Task: estimate the r2SCAN+rVV10 result for Cl4Na3Tl (#221).
Answer: unit cell volume (Z = 1) 205.2 Å³